First-principles data

BaAuGaSn2 (space group I4mm) by DFT-r2SCAN => cell volume 262.6 Å³, number of atoms in the cell 10
GdCo3Ga2 (space group P6/mmm) by DFT-r2SCAN => conventional cell volume (Z = 3) 269.1 Å³
Ba4SeO3 (space group Pm-3m) by DFT-PBEsol => volume of the conventional unit cell 203.4 Å³, number of atoms in the cell 8
ErAu (space group Pm-3m) by DFT (LDA) => volume of the conventional unit cell 41.78 Å³, number of atoms in the cell 2, volume per atom 20.89 Å³
IrNi7Ge2Si6 (space group Pm) by DFT-PBE => unit cell volume (16 atoms) 206.7 Å³, volume per atom 12.92 Å³
MnCoAs4 (space group P2/m) by SevenNet-0 (machine-learned potential) => conventional cell volume 94.20 Å³, number of atoms in the cell 6
ordered Hf0.5Ti0.5GeO4 (space group Immm) by DFT-PBE => cell volume (24 atoms) 258.5 Å³
Ac2O3 (space group C2/m) by DFT-PBEsol => conventional cell volume (Z = 12) 1083 Å³